First-principles data

TiNbNi (Ima2, #46) was studied in SevenNet-0 (machine-learned potential), where its volume of the conventional unit cell (Z = 4) equals 183.6 Å³.
LaCo₂B₂ (I4/mmm, #139) was studied in HSE06, where its cell volume V (10 atoms) equals 130.4 Å³ and its volume per atom equals 13.04 Å³.
Within SCAN+rVV10, TaRuCu4 (F-43m) is found to have a conventional cell volume of 294.0 Å³, a number of formula units Z of 4 and a volume per atom of 12.25 Å³.
La4Zr3TiSi4 (I-42m) was studied in PET-OMAD-S (machine-learned potential), where its unit cell volume (24 atoms) equals 562.6 Å³.
Within r²SCAN, Th₅Sn₃ (P6₃/mcm, #193) is found to have a volume of the conventional unit cell (16 atoms) of 500.6 Å³ and a volume per atom of 31.29 Å³.
Within LDA, GaAl₃As₃Sb (R3m, #160) is found to have a unit cell volume (hexagonal axes) of 570.1 Å³ and a number of formula units Z of 3.
Ba₄Nd₂Cu₅TaO₁₄ (P4/mbm, #127) was studied in r²SCAN, where its cell volume V equals 736.8 Å³, its number of formula units Z equals 2 and its volume per atom equals 14.17 Å³.
Within PBE, La2Pb (P63/mmc) is found to have a cell volume V of 200.0 Å³ and a number of atoms in the cell of 6.
alpha-Ga₄GeO₈ was studied in r²SCAN, where its cell volume V (26 atoms) equals 284.3 Å³.
In₂AlGa₃P₆ (Cm, #8) was studied in GFN1-xTB (tight binding), where its cell volume (24 atoms) equals 573.1 Å³ and its volume per atom equals 23.88 Å³.
orthorhombic SrSnO₃ (Pnma, #62) was studied in rigid-ion Morse (force field), where its unit cell volume equals 267.2 Å³ and its number of atoms in the cell equals 20.
Within LDA, TiAu6Zn (P4/mmm) is found to have a cell volume of 129.7 Å³ and a number of atoms in the cell of 8.
Within HISS+SOC, Ag₄CuGaAs (P4/mmm, #123) (remark: doubtful: it relaxed to a cell whose proportions differ from the given one's by over 8%) is found to have a unit-cell volume of 123.9 Å³ and a number of atoms in the cell of 7.
SrW5Si3 (Pmma) was studied in r²SCAN, where its volume of the conventional unit cell equals 1290 Å³ and its number of formula units Z equals 8.
Mo₂RhIr₅ (Amm2, #38) was studied in r²SCAN, where its cell volume equals 229.1 Å³ and its number of formula units Z equals 2.
Within SevenNet-0 (machine-learned potential), behierite (BTaO₄) is found to have a conventional cell volume of 218.0 Å³, a number of formula units Z of 4 and a volume per atom of 9.084 Å³.
Within MS1, SrNiSO₆ (P312, #149) is found to have a volume of the conventional unit cell of 104.6 Å³, a number of atoms in the cell of 9 and a volume per atom of 11.62 Å³.
Within PBEsol, WMoN₂ (Pmma, #51) (remark: doubtful: the cells may differ in a second way, such as a distortion that only some of them made, so their differences needn't come from the stated change) is found to have a cell volume V of 78.88 Å³, a number of formula units Z of 2 and a volume per atom of 9.860 Å³.
Zr₂NiAs (P2₁/m, #11) was studied in r²SCAN, where its volume of the conventional unit cell equals 141.1 Å³ and its number of formula units Z equals 2.
Rb2ZrClBr5 (I4mm) was studied in LDA, where its cell volume (Z = 2) equals 537.8 Å³.
Ba₃Mn₄As₂P₄ (Pmm2, #25) was studied in r²SCAN, where its cell volume V (Z = 1) equals 301.1 Å³.
Within MACE-MPA-0 (machine-learned potential), CaIn₂O₄ (Fd3̄m, #227) is found to have a unit-cell volume (Z = 8) of 834.3 Å³.
ThRh3B (P63/mmc) was studied in r²SCAN, where its unit cell volume (Z = 2) equals 155.4 Å³.
Within GFN1-xTB (tight binding), SnGe3 (Cm) is found to have a conventional cell volume of 209.5 Å³ and a number of formula units Z of 2.
Within PBEsol, Mg2Hg4STe5 (P3m1) is found to have a cell volume (12 atoms) of 388.6 Å³ and a volume per atom of 32.38 Å³.
Within r²SCAN, Li₃MgCu₂Si₂ (P4̄m2, #115) is found to have a conventional cell volume of 104.8 Å³ and a number of atoms in the cell of 8.
KNa₁₁Al₄F₂₄ (R3, #146) was studied in r²SCAN, where its volume of the unit cell (hexagonal axes) equals 1444 Å³ and its number of formula units Z equals 3.
CsCl-type CoAl was studied in HSEsol, where its cell volume equals 22.78 Å³ and its number of atoms in the cell equals 2.
TiO₂(B) (C2/m, #12) was studied in SevenNet-0 (machine-learned potential), where its conventional cell volume equals 293.3 Å³ and its number of formula units Z equals 8.
Within PBE, SnGeSe₂ (P4/mmm, #123) is found to have a unit-cell volume of 101.4 Å³ and a number of formula units Z of 1.
Within PBEsol, Ca₂VInAl₂S₈ (P4̄2m, #111) is found to have a volume of the conventional unit cell of 309.2 Å³ and a number of formula units Z of 1.
Within MACE-MPA-0 (machine-learned potential), Sr2ZrRuO6 (I4/m) is found to have a cell volume of 269.6 Å³, a number of atoms in the cell of 20 and a volume per atom of 13.48 Å³.